crystal, symmetry, case, theory, remark, substitution energy E_sub [eV]
α′-Ag3In, No. 221, "substitutional Ga on the In site (Ga_In), 1-in-8 replacement", r2SCAN, -, 0.31
triclinic In6GaP7, No. 1, "substitutional Se on the P site (Se_P) (site 2 of 4), 1-in-14 replacement", mBEEF, doubtful: it includes the strain energy of another functional's geometry, 0.48